First-principles data

Within r²SCAN, MnPtSb in F-43m is found to have a maximum local magnetic moment of 4.13 μ_B, a volume magnetization μ_0M of 0.81 T, an abs(P(E_F)) of 43 % and an energy by which FM order is favored over the best competing order of 123 meV per magnetic atom. When MnPtSb (F-43m) is measured, the ordered moment is 4.02 μB (half-Heusler, for Mn, spin moment only, XMCD sum rules) and the saturation magnetisation is 0.691 T (bulk value, approximate).
Sb2OTe2 in C2/m was studied in r2SCAN+rVV10, where its shear elastic modulus equals 16.5 GPa, its E-modulus equals 41.1 GPa, its Poisson's ratio (μ) equals 0.25, its crystal density equals 6.17 g/cc, its hydrostatic bulk modulus equals 24.7 GPa and its A^U equals 3.2.
Within r2SCAN with HSE06 band edges, F on O's site in Bi2O2(SeO4) in Ccce (site 8h at 0.25 0 0.01, in equilibrium with the phases into which the crystal would decompose) is found to have a midgap formation energy of 0.40 eV.
Within mBEEF, Mo-site W in MoRu5 in P-6m2 (with 25% tungsten) is found to have a density of states N(E) averaged over approximately E_F ± 0.4 eV of 0.870 states/eV per atom.
Within r2SCAN+rVV10, KLiPbCl6 in P312 is found to have a formation energy per atom of -1.50 eV per atom.
RbAuNpTe3 in Cmcm was studied in r2SCAN+rVV10 shifted to the HSE06 gap, where its calculated onset–gap separation (E_onset − E_gap) equals 0.48 eV, its threshold energy for direct absorption of 10 per micrometer equals 1.64 eV, its direct absorption coefficient at 589 nm equals 18 per μm and its ideal solar cell efficiency for a 0.5 μm thick absorber with direct absorption only equals 20.1 %.
Within HSE06, a (010) film of Mg2NiGa3 (about 8 Å thick (on the ordered crystal's own axes), with In for the outermost Mg) is found to have a density of states N(E) averaged over approximately E_F ± 0.2 eV of 0.266 states/eV per atom.
Within r2SCAN with spin–orbit coupling, hexagonal LiZnSb in P63mc is found to have a spin splitting ΔE_VB of 39 meV, an α (VB spin splitting) of 0.85 eV Å, a CB spin splitting of 7 meV and a conduction band spin splitting parameter α_c of 0.39 eV Å.